Computed values

r2SCAN+D3(BJ) gives germanium(IV) selenide (C2221) a conventional cell volume (24 atoms) of 711.5 Å³.

r²SCAN gives G-phase Co16Nb6Ge7 a cell volume of 1467 Å³, a number of formula units Z of 4 and a volume per atom of 12.65 Å³.

r²SCAN predicts that BaLaZr2SbO5 (P4/nmm) has a cell volume (20 atoms) of 363.2 Å³.

PBE0 gives Mg5B6O14 (P-1) a unit cell volume of 242.8 Å³ and a number of atoms in the cell of 25.

r²SCAN predicts that Ru2LaKO6 (Imm2) has a unit cell volume (20 atoms) of 242.4 Å³.

r²SCAN predicts that WTaGe (P-62m) has a cell volume V (Z = 3) of 143.3 Å³.

r²SCAN gives ZnCa2Ba (P4/mmm) a cell volume of 150.0 Å³ and a number of formula units Z of 1.

r²SCAN gives W4B3 (C2/m) a volume of the conventional unit cell of 161.0 Å³ and a number of formula units Z of 2.

GGA-PBEsol gives AuSn (Pm-3m) a conventional cell volume of 42.24 Å³, a number of formula units Z of 1 and a volume per atom of 21.12 Å³.

GGA-PBEsol predicts that Na6Te2O8FCl (Fm-3m) has a conventional cell volume of 1235 Å³ and a number of atoms in the cell of 72.

r2SCAN+rVV10 gives ScPb2KCl8 (P2/m) a unit-cell volume (12 atoms) of 356.3 Å³.

r²SCAN gives Ca2MgS3 (Immm) a cell volume of 256.1 Å³ and a number of formula units Z of 2.

r²SCAN predicts that Ga4Ir3RuCa2 (P-4m2) has a unit cell volume of 181.9 Å³ and a number of formula units Z of 1.

DFT-LDA gives Zn2AgZr3 (P4mm) (remark: doubtful: it relaxed to a cell whose proportions differ from the given one's by over 8%) a conventional cell volume (Z = 1) of 106.3 Å³ and a volume per atom of 17.71 Å³.

PET-OMat-S (machine-learned potential) predicts that Be2Mg3Se2Te3 (R3m) has a volume of the conventional unit cell (hexagonal axes, Z = 3) of 805.3 Å³.

MACE-MPA-0 (machine-learned potential) gives Rb2FBr (P4/mbm) a volume of the conventional unit cell (Z = 2) of 259.8 Å³.